{"formula": "MoTaCN", "sg": "Pmm2", "xc": "r2SCAN-L", "unit-cell volume [Å³]": 42.81, "number of formula units Z": 1, "volume per atom [Å³]": 10.70}
{"formula": "AuCu3-type Pt3Y", "xc": "MS2", "unit-cell volume (Z = 1) [Å³]": 67.16}
{"formula": "LiCaGaAs2 (lithium calcium gallium arsenide)", "sg": "P3m1", "xc": "SevenNet-l3i5+D3(BJ) (machine-learned potential)", "unit-cell volume [Å³]": 102.5, "number of atoms in the cell": 5, "volume per atom [Å³]": 20.50}
{"formula": "NbSTe", "sg": "Cm", "xc": "rVV10", "unit-cell volume (24 atoms) [Å³]": 585.6}